First-principles data

Compound	Case	Theory	Remark	all-valley density-of-states mass m_DOS at 300 K [m_e]	300 K effective density of states of the band [×10¹⁹ per cm³]	Model-predicted Seebeck coefficient α at a doping level of 1e18 cm⁻³ and T = 300 K [μV/K]	PF_max (model, 300 K) [μW/(cm K²)]	ε_∞	Static relative permittivity
phenacite-type Ge₃N₄	valence-band holes	PBEsol on HSE06 bands	At their thermal speed the carriers would travel less than 0.5 nm between collisions, so transport in bands, which the calculation assumes, doesn't hold	5.9	36	660	3.6	4.50	9.2
cubic CdTe	conduction electrons	PBEsol on HSE06 bands+SOC	-	0.098	0.077	-190	9.8	7.30	10.4